formula & space group & method & ratio of absorption cross-section to particle volume for a small sphere suspended in water at wavelengths of 400 to 700 nm [μm²/μm³] & ratio of absorption cross-section to particle volume for a small sphere suspended in water at wavelengths of 700 to 1350 nm [μm²/μm³] \\
\hline
HfTiCSb & P$\bar{6}$m2 & r2SCAN meta-GGA & 18 & 5.5 \\
LaHfIr2Al & I-4m2 & r2SCAN meta-GGA & 14 & 6.5 \\
Sc2PtGa2 & P4/mbm & r2SCAN meta-GGA & 16 & 7.3 \\
Pr$_{2}$Pd$_{2}$In & P4/mbm & r2SCAN meta-GGA & 17 & 6.8 \\
Ti$_{5}$GaSb$_{3}$ & P6$_{3}$/mcm & r2SCAN meta-GGA & 16 & 5.5 \\
AsP & P3m1 & r2SCAN+rVV10 & 3.5 & 0.07 \\
ScPdAl & P$\bar{6}$2m & r2SCAN meta-GGA & 18 & 4.9 \\
Ca$_{5}$MgIn$_{4}$ & P4/mmm & r2SCAN meta-GGA & 26 & 6.0 \\
Ni3RhSe4 & P-43m & r2SCAN meta-GGA & 32 & 5.3 \\
SrNi$_{5}$Sb$_{2}$ & Immm & r2SCAN meta-GGA & 27 & 6.1 \\
LaNiAgSn2 & P4/nmm & r2SCAN meta-GGA & 18 & 7.7 \\
Fe$_{3}$Ni$_{2}$ & R$\bar{3}$m & r2SCAN meta-GGA & 15 & 5.0 \\
IrCuB & Fdd2 & r2SCAN meta-GGA & 13 & 5.1 \\
Dy$_{2}$Ni$_{2}$In & Cmmm & r2SCAN meta-GGA & 19 & 5.8 \\
VSi$_{2}$ & Fddd & r2SCAN meta-GGA & 8.9 & 2.7 \\
HfZr$_{2}$Zn$_{2}$ & P4/mbm & r2SCAN meta-GGA & 21 & 7.4 \\